Simulation summary

Task: estimate the r2SCAN with spin–orbit coupling result for CoFe3 (P2/m).
Answer: magnetic polarization J (spin only) 2.50 T
Experimentally, CoFe3 (phase not stated) has a saturation magnetisation of 2.504 T (298 K).

Task: estimate the r2SCAN with spin–orbit coupling result for Co3NiPt4 (I4/mmm).
Answer: magnetic polarization J (spin only) 0.94 T

Q: What does r2SCAN with spin–orbit coupling give for LaMgMnSi2 (I-4m2)?
A: The magnetic polarization J (spin only) is 0.42 T.

Task: estimate the r2SCAN with spin–orbit coupling result for FeNbRh2 (P4/mmm).
Answer: magnetic polarization J (spin only) 0.55 T

Task: estimate the r2SCAN with spin–orbit coupling result for FeGa2PdRh4 (P4/mmm).
Answer: magnetic polarization J (spin only) 0.61 T

Task: estimate the r2SCAN with spin–orbit coupling result for MnNiZr (Imma).
Answer: magnetic polarization J (spin only) 0.70 T

Q: What does r2SCAN with spin–orbit coupling give for AlNi12Pt3 (P4/mmm)?
A: The magnetic polarization J (spin only) is 0.56 T.

Q: What does r2SCAN with spin–orbit coupling give for CeCo9Ge4 (I4/mcm)?
A: The magnetic polarization J (spin only) is 0.88 T.